Computed values

Task: estimate the r2SCAN+rVV10 result for the 2D heterostructure MoSeS/MoTe₂.
Answer: interfacial binding energy (Eb) 17.44 meV/Å^2, d_int 3.619 angstrom and interface dipole (ID) 0.128 eV

Q: What does DFT (PBEsol) give for a neutral Ti vacancy (next to 6 Ti and 8 W) in TiW [Pmmn] (32-atom cell, Ti-rich)?
A: The defect formation enthalpy ΔHf is 2.3 eV.

Task: estimate the DFT (r2SCAN) result for the (21-30) hexagonal Na₃Ca₃InP₄ surface [P6₃mc, no. 186] (top layer Na (out of NaCa), then Ca, Na (out of NaInP), P, P, NaCa, P, InP (out of NaInP), Ca (out of NaCa) and NaCa).
Answer: E_surf 0.5 J m⁻²

Q: What does hybrid DFT (HSE06) give for tetragonal CdCo₂P₂ [I4/mmm, no. 139]?
A: The lowest zone-centre optic mode frequency (negative when imaginary) is 124.9 cm⁻¹.

Q: What does DFT (r2SCAN) give for Sc2Ir5Ge [Pbam]?
A: The density is 15.51 g/cm^3, the crystal binding energy relative to isolated atoms is 6.71 eV atom⁻¹ and the total DOS at the Fermi energy is 0.252 per eV per atom.

Q: What does DFT (r2SCAN) give for tetragonal ZrTiZn [I4mm, no. 107]?
A: The (ρλ)_ab is 10.30 10⁻¹⁶ Ω m² and the c-axis resistivity–mean free path product is 17.30 10⁻¹⁶ Ω m².

Task: estimate the r2SCAN with HSE06 band edges result for the point defect Laᵢ in orthorhombic LaRhO₃ [Pnma, no. 62] (at the allowed chemical potentials that minimize its formation energy) (remark: further charges may be stable).
Answer: formation energy at the VBM for charge state +3 4.83 eV

Task: estimate the DFT (PBEsol) result for orthorhombic TlPt₃O₆ [Cmmm, no. 65].
Answer: total magnetic moment per atom 0.0 μB per atom

Task: estimate the DFT (r2SCAN) result for tetragonal Ta₅Ga₃ [I4/mcm, no. 140].
Answer: shear modulus G 110 GPa, Young's modulus E 278 GPa, Poisson's ratio σ 0.27, density 13.9 g/cm^3, bulk modulus 198 GPa and A^U 0.09

Q: What does r2SCAN+rVV10 give for the (110) surface of La16Pd15ZnSb32 [I-42m]?
A: The E_surf is 1.1 J m⁻².

Q: What does r2SCAN+U give for monoclinic ZnGa₂VO₆ [C2/c, no. 15]?
A: The TC is 12 K, the T_ord (mean field) is 19 K, the ΘCW is 19 K, the bandwidth of spin-wave excitations is 18 meV, the quadratic spin-wave dispersion coefficient is 29 meV Å² and the Aex is 0.10 pJ/m.

Q: What does DFT (r2SCAN) give for ZnTi5N6 [C2/m]?
A: The stiffness matrix element C11 is 520 GPa, the stiffness matrix element C12 is 154 GPa, the stiffness matrix element C13 is 157 GPa, the stiffness matrix element C22 is 526 GPa, the stiffness matrix element C23 is 167 GPa and the stiffness matrix element C33 is 512 GPa.

Task: estimate the DFT (r2SCAN) result for tetragonal Ag₂AuIn [I4/mmm, no. 139].
Answer: ⟨q_Bader⟩(Ag) -0.01 e, ⟨q_Bader⟩(Au) -0.62 e and ⟨q_Bader⟩(In) 0.65 e

Q: What does r2SCAN+rVV10 give for orthorhombic C₂H₇N₇O₃ [Fdd2, no. 43]?
A: The per-atom electron population of the occupied C(2p) states is 2.5, the VBM-referenced center of mass of the occupied C 2p partial DOS is -5.62 eV, the per-atom electron population of the occupied H(1s) states is 0.6, the VBM-referenced center of mass of the occupied H 1s partial DOS is -6.42 eV, the per-atom electron population of the occupied O(2p) states is 4.5 and the VBM-referenced center of mass of the occupied O 2p partial DOS is -2.92 eV.

Task: estimate the r2SCAN+U result for monoclinic GaV₂O₅ [C2/c, no. 15].
Answer: stiffness matrix element C44 70.5 GPa, stiffness matrix element C55 73.0 GPa, stiffness matrix element C66 108 GPa, stiffness matrix element C15 -1.9 GPa, stiffness matrix element C25 3.6 GPa and stiffness matrix element C35 -10.3 GPa

Task: estimate the PBEsol+DMFT at 600 K with a fixed double counting result for LiMgPdSn-type VCoRuSi (double counting: fixed, bands: pbesol, kelvin: 600).
Answer: proportion of states on the magnetic ions at the poorer edge of the DMFT band gap, defined as 0 if the gap is absent or set by a broad band 0.00 %

Q: What does DFT (r2SCAN) give for tetragonal Ti₂WCo [P4/mmm, no. 123]?
A: The E_form is -0.2 eV atom⁻¹.

Q: What does TM give for C26H18N4Ni [Cmc21] (at 6 GPa)?
A: The hole eff. mass (directional harmonic avg.) is 1.703 m_0.

Task: estimate the DFT (r2SCAN) result for Zr4N3 [Cmmm] (-2.4% biaxial strain in the (001) plane).
Answer: lattice parameter a 6.323 angstrom, length of lattice vector b 8.948 angstrom, unit cell dimension c 3.325 angstrom, density 7.184 g/cm^3, mean nearest-neighbour distance 2.227 angstrom and distance from nitrogen to the closest atom in its first coordination shell 2.213 angstrom

Task: estimate the DFT (r2SCAN) result for the (110) cubic Co₂FeAl surface [Fm-3m, no. 225].
Answer: E_surf 2.5 J m⁻²

Q: What does r2SCAN+U+rVV10 give for rhombohedral MnGe₃I₈ [R-3m, no. 166]?
A: The mean atoms-in-molecules (AIM) basin volume for Mn is 13.8 Å3, the mean atoms-in-molecules (AIM) basin volume for Ge is 19.1 Å3 and the mean atoms-in-molecules (AIM) basin volume for I is 44.0 Å3.

Q: What does DFT (r2SCAN) give for Pd8In2Ge [Immm]?
A: The DOS(EF) is 0.35 per eV per atom.

Task: estimate the DFT (r2SCAN) result for trigonal BaNbAsO₆ [P312, no. 149].
Answer: shortest As–O distance 1.85 angstrom, shortest Nb–O distance 1.99 angstrom and shortest Ba–O distance 2.71 angstrom

Q: What does HSE06 + SOC give for p-type transport in cubic ReTeS [F-43m, no. 216]?
A: The thermoelectric power (TEP) at 900 K with doping of 1e+18 per cubic centimetre is 229 μV/K, the thermoelectric power (TEP) at 900 K with doping of 1e+19 per cubic centimetre is 268 μV/K and the thermoelectric power (TEP) at 900 K with doping of 1e+20 per cubic centimetre is 179 μV/K.

Task: estimate the PBEsol+D3(BJ) result for rhombohedral RbLi₂Sb [R-3m, no. 166].
Answer: atomic volume 27 A^3/atom

Q: What does DFT (PBEsol) give for Z phase (NbCrN) (under uniaxial strain of +1% in the [001] direction)?
A: The lowest zone-centre optic mode frequency (negative when imaginary) is 138.1 cm⁻¹.

Q: What does HSE06+D3(BJ) give for triclinic C₂H₁₈CdN₂O₁₂S₂ [P-1, no. 2] (at p = 1 GPa)?
A: The calculated energy gap is 6.8 eV.

Q: What does DFT (r2SCAN) give for monoclinic Cu₃Zn(P₂O₇)₂ [P2₁/c, no. 14]?
A: The stiffness matrix element C44 is 48.6 GPa, the stiffness matrix element C55 is 59.2 GPa, the stiffness matrix element C66 is 35.4 GPa, the stiffness matrix element C15 is -35.9 GPa, the stiffness matrix element C25 is -4.5 GPa and the stiffness matrix element C35 is -28.1 GPa.

Q: What does r2SCAN+rVV10 give for tetragonal Cs₂ReBr₅F [I4mm, no. 107]?
A: The principal component of the electric field gradient at the cesium site is 3.25 ×10²¹ V/m², the EFG asymmetry (Cs) is 0.00, the unsigned quadrupole coupling constant (QCC) of Cs is 0.269 MHz, the maximum cesium nuclear quadrupole resonance (NQR) frequency is 0.058 MHz, the principal component of the electric field gradient at the rhenium site is -13.7 ×10²¹ V/m² and the EFG asymmetry (Re) is 0.00.

Q: What does SG4 give for the (001) orthorhombic CuSn₂ surface [Pnma, no. 62] (11.7 Å thin film) (remark: doubtful)?
A: The D(E) averaged from about 0.2 eV below to about 0.2 eV above EF is 0.522 states/eV per atom.

Task: estimate the DFT (r2SCAN) result for rhombohedral MgPt₂Zn₂Ga₂ [R-3m, no. 166].
Answer: unsigned quadrupole coupling constant (QCC) of Zn 9.35 MHz, maximum zinc nuclear quadrupole resonance (NQR) frequency 2.81 MHz, principal component of the electric field gradient at the gallium site 11.9 ×10²¹ V/m², EFG asymmetry (Ga) 0.00, unsigned quadrupole coupling constant (QCC) of Ga 49.2 MHz and maximum gallium nuclear quadrupole resonance (NQR) frequency 24.6 MHz

Task: estimate the TASK result for monoclinic LuInNb₂O₈ [Cm, no. 8].
Answer: hole eff. mass (directional harmonic avg.) 3.166 m_0